Crystal	Symmetry	System	Functional	Result	experiment
Sr2Pt2O7	Fd-3m, #227	-	r2SCAN	bandgap calculated with spin–orbit coupling (SOC) 0.00 eV	-
TaCoSi	Pnma, #62	-	HSE06	bandgap calculated with spin–orbit coupling (SOC) 0.00 eV	-
BaLa2Pt9	R-3m, #166	-	r2SCAN	bandgap calculated with spin–orbit coupling (SOC) 0.00 eV	-
Sc6GeTe3Se2	C2/m, #12	-	HSE06	bandgap calculated with spin–orbit coupling (SOC) 0.00 eV	-
Ba3Au2Zn3	Cmcm, #63	-	r2SCAN	bandgap calculated with spin–orbit coupling (SOC) 0.00 eV	-
Au3In2Bi	Cmcm, #63	-	HSE06	bandgap calculated with spin–orbit coupling (SOC) 0.00 eV	-
ZnSi0.875Ge0.125N2	Pna2_1, #33	random alloy	HSE06	bandgap calculated with spin–orbit coupling (SOC) 4.71 eV; calculated smallest direct band-gap energy E_g,dir 4.91 eV; calculated E_g bowing factor 0.20 eV	-
TaNb2Te4S2	P3m1, #156	-	r2SCAN+rVV10	bandgap calculated with spin–orbit coupling (SOC) 0.00 eV	-
BaPdZnSn2	I-4m2, #119	-	r2SCAN	bandgap calculated with spin–orbit coupling (SOC) 0.00 eV	-
Sc3Rh4Sn	R-3m	-	r2SCAN	bandgap calculated with spin–orbit coupling (SOC) 0.00 eV	-
LaMg6Sn6	Immm, #71	-	r2SCAN	bandgap calculated with spin–orbit coupling (SOC) 0.00 eV	-
Y4NiTe	Pnma, #62	-	r2SCAN	bandgap calculated with spin–orbit coupling (SOC) 0.00 eV	-
GaP0.933N0.067	P6_3mc, #186	random alloy	HSE06	bandgap calculated with spin–orbit coupling (SOC) 1.78 eV	-
WS1.256O0.744	R3m	random alloy	HSE06	bandgap calculated with spin–orbit coupling (SOC) 1.71 eV; smallest vertical energy gap at the Brillouin-zone points calculated 2.72 eV; calculated E_g bowing factor -0.50 eV	-
Rh2Te	P-62m	-	r2SCAN	bandgap calculated with spin–orbit coupling (SOC) 0.00 eV	Rh2Te (phase not stated): band gap 0 eV (a metal, no gap)
ScIr4B4	P4_2/nmc, #137	-	r2SCAN	bandgap calculated with spin–orbit coupling (SOC) 0.00 eV	-